Computed values

When Cs2Ho2PaS6 (C2/m) is calculated with r2SCAN+rVV10, the local magnetic moment on Pa excluding 4f moments is 0.91 μ_B.